formula	symmetry	functional	result
RuNiSi	P4/nmm	rMS-RPBEl	cell volume 73.16 Å³; number of atoms in the cell 6; volume per atom 12.19 Å³
Rh5CoLa8	#82	r²SCAN	volume of the unit cell (28 atoms) 717.4 Å³
YKFr2I6	#225	PET-MAD-S 1.6 (machine-learned potential)	cell volume 2071 Å³; number of formula units Z 4; volume per atom 51.79 Å³
CoTa2Si2	#12	SevenNet-0 (machine-learned potential)	unit cell volume (Z = 4) 281.2 Å³; volume per atom 14.06 Å³
Cu2ZnSnS4	I-4	HSE06	unit-cell volume 323.4 Å³; number of formula units Z 2
Ba5PS3	#10	r²SCAN+rVV10	volume of the conventional unit cell 677.3 Å³; number of formula units Z 2; volume per atom 37.63 Å³
Pt3Pd2Sr	#191	r²SCAN	unit cell volume (Z = 1) 111.1 Å³
AlNbSc2B8	#191	r²SCAN	cell volume 112.2 Å³; number of atoms in the cell 12
MoTa3GeP3	#38	r²SCAN+D3(BJ)-ATM	unit cell volume 251.4 Å³; number of atoms in the cell 16
Hg3ZnMg2Sr2Si4	#8	HSE06	unit-cell volume (24 atoms) 530.9 Å³
Ba3La3InO9	R3	r²SCAN	unit cell volume (hexagonal axes, Z = 3) 901.3 Å³
Mg7Bi	P-6m2	r²SCAN+rVV10	unit cell volume 185.7 Å³; number of formula units Z 1
IrFeLaSi2	#119	GGA-PBEsol	volume of the unit cell 165.7 Å³; number of formula units Z 2; volume per atom 16.57 Å³
PdHoAs	#62	r²SCAN	unit-cell volume 226.9 Å³; number of formula units Z 4; volume per atom 18.91 Å³
CsC4Bi2Se	P2/m	r²SCAN+rVV10	cell volume 375.2 Å³; number of atoms in the cell 16
Si4GeC3	#215	CHGNet 0.3.0 (machine-learned potential)	conventional cell volume 101.5 Å³; number of atoms in the cell 8
NiLaBaO4	#107	HSE06	unit cell volume (Z = 2) 190.6 Å³; volume per atom 13.61 Å³
Au3Sc2Ca	#123	rSCAN	unit cell volume 124.3 Å³; number of formula units Z 1
AlIn5P6	#25	GGA-PBEsol	conventional cell volume 293.6 Å³; number of atoms in the cell 12
In3Hf2C	#164	r²SCAN+rVV10	cell volume 117.2 Å³; number of atoms in the cell 6; volume per atom 19.54 Å³
CdLa2Ba2O6	#139	GGA-PBEsol	unit cell volume (Z = 2) 402.4 Å³
wurtzite zinc selenide	#186	PET-OMAD-S (machine-learned potential)	unit cell volume (4 atoms) 89.50 Å³
AlAg2NaF6	#148	HSE06	unit cell volume (hexagonal axes, 30 atoms) 386.6 Å³
Ni9Nb2Ti	#139	r²SCAN	volume of the unit cell 284.6 Å³; number of atoms in the cell 24
SnZn3Pd4Ba2	#115	r²SCAN	unit-cell volume (10 atoms) 218.3 Å³
SnNiCo	#156	GGA-PBEsol	volume of the conventional unit cell (6 atoms) 79.72 Å³
Ta2LaCeSe2	#99	LDA	conventional cell volume (Z = 1) 145.9 Å³
GaB5N4As2	#156	LDA	volume of the unit cell 133.4 Å³; number of formula units Z 1
MoNbTa2P4	#25	PET-OMAD-S (machine-learned potential)	unit cell volume (Z = 1) 120.8 Å³
Al2ScBN4	#8	PBE+D3(BJ)	cell volume 145.2 Å³; number of atoms in the cell 16; volume per atom 9.072 Å³
LiCuSO5H	#11	r²SCAN+U	volume of the conventional unit cell 199.8 Å³; number of atoms in the cell 18; volume per atom 11.10 Å³
Zn2Hg3Te5	#44	GGA-PBEsol	unit cell volume (20 atoms) 633.3 Å³